Computed values

compound  symmetry  functional  result
CoNiGa₃  #74  DFT (r2SCAN)  orbital-resolved DOS at E_F for Co 3d (eV⁻¹ per Co atom) 0.60; orbital-resolved DOS at E_F for Ni 3d (eV⁻¹ per Ni atom) 0.32; orbital-resolved DOS at E_F for Ga 4s (eV⁻¹ per Ga atom) 0.027; orbital-resolved DOS at E_F for Ga 4p (eV⁻¹ per Ga atom) 0.17
Sc₄NCl₅  #12  DFT (r2SCAN)  orbital-resolved DOS at E_F for Sc 3d (eV⁻¹ per Sc atom) 0.32; orbital-resolved DOS at E_F for N 2p (eV⁻¹ per N atom) 0.011; orbital-resolved DOS at E_F for Cl 3p (eV⁻¹ per Cl atom) 0.011
V7Ru6B8  P6/m  DFT (r2SCAN)  orbital-resolved DOS at E_F for V 3d (eV⁻¹ per V atom) 0.75; orbital-resolved DOS at E_F for Ru 4d (eV⁻¹ per Ru atom) 0.42; orbital-resolved DOS at E_F for B 2p (eV⁻¹ per B atom) 0.052
Hf2Mn2Al  P4/mbm  DFT (r2SCAN)  orbital-resolved DOS at E_F for Hf 5d (eV⁻¹ per Hf atom) 0.74; orbital-resolved DOS at E_F for Mn 3d (eV⁻¹ per Mn atom) 0.45; orbital-resolved DOS at E_F for Al 3p (eV⁻¹ per Al atom) 0.29
Y4SnAsTe2  P2/m  r²SCAN+rVV10  orbital-resolved DOS at E_F for Y 4d (eV⁻¹ per Y atom) 0.42; orbital-resolved DOS at E_F for Sn 5s (eV⁻¹ per Sn atom) 0.002; orbital-resolved DOS at E_F for Sn 5p (eV⁻¹ per Sn atom) 0.11; orbital-resolved DOS at E_F for As 4s (eV⁻¹ per As atom) 0.002; orbital-resolved DOS at E_F for As 4p (eV⁻¹ per As atom) 0.049; orbital-resolved DOS at E_F for Te 5s (eV⁻¹ per Te atom) 0.002
TmNiAl₂  #63  DFT (r2SCAN)  orbital-resolved DOS at E_F for Tm 5d (eV⁻¹ per Tm atom) 0.59; orbital-resolved DOS at E_F for Ni 3d (eV⁻¹ per Ni atom) 0.25; orbital-resolved DOS at E_F for Al 3p (eV⁻¹ per Al atom) 0.26
YCo₂GaC  #63  DFT (r2SCAN)  orbital-resolved DOS at E_F for Y 4d (eV⁻¹ per Y atom) 0.39; orbital-resolved DOS at E_F for Co 3d (eV⁻¹ per Co atom) 0.82; orbital-resolved DOS at E_F for Ga 4s (eV⁻¹ per Ga atom) 0.029; orbital-resolved DOS at E_F for Ga 4p (eV⁻¹ per Ga atom) 0.24; orbital-resolved DOS at E_F for C 2p (eV⁻¹ per C atom) 0.24
WCoIr2  Amm2  DFT (r2SCAN)  orbital-resolved DOS at E_F for W 5d (eV⁻¹ per W atom) 0.36; orbital-resolved DOS at E_F for Co 3d (eV⁻¹ per Co atom) 0.52; orbital-resolved DOS at E_F for Ir 5d (eV⁻¹ per Ir atom) 0.44
Sc₂SbS  #166  DFT (r2SCAN)  orbital-resolved DOS at E_F for Sc 3d (eV⁻¹ per Sc atom) 0.77; orbital-resolved DOS at E_F for Sb 5s (eV⁻¹ per Sb atom) 0.006; orbital-resolved DOS at E_F for Sb 5p (eV⁻¹ per Sb atom) 0.14; orbital-resolved DOS at E_F for S 3p (eV⁻¹ per S atom) 0.051
YSc₄Hf  #38  DFT (r2SCAN)  orbital-resolved DOS at E_F for Y 4d (eV⁻¹ per Y atom) 0.89; orbital-resolved DOS at E_F for Sc 3d (eV⁻¹ per Sc atom) 1.03; orbital-resolved DOS at E_F for Hf 5d (eV⁻¹ per Hf atom) 1.21
Ir₆Zn₅Ge  #65  DFT (r2SCAN)  orbital-resolved DOS at E_F for Ir 5d (eV⁻¹ per Ir atom) 0.43; orbital-resolved DOS at E_F for Zn 3d (eV⁻¹ per Zn atom) 0.022; orbital-resolved DOS at E_F for Ge 4s (eV⁻¹ per Ge atom) 0.025; orbital-resolved DOS at E_F for Ge 4p (eV⁻¹ per Ge atom) 0.14
Sr₃Mn₂MoO₉  #164  r²SCAN+U  orbital-resolved DOS at E_F for Sr 4d (eV⁻¹ per Sr atom) 0.00; orbital-resolved DOS at E_F for Mn 3d (eV⁻¹ per Mn atom) 0.12; orbital-resolved DOS at E_F for Mo 4d (eV⁻¹ per Mo atom) 0.012; orbital-resolved DOS at E_F for O 2p (eV⁻¹ per O atom) 0.019